Calculated properties

| formula | symmetry | case | method | RPBE reaction energy for formation from the competing phases [meV/atom] |
|---|---|---|---|---|
| Ti2NiB3 | Cmcm | compare: mixture | RPBE against the same mixture | 21 |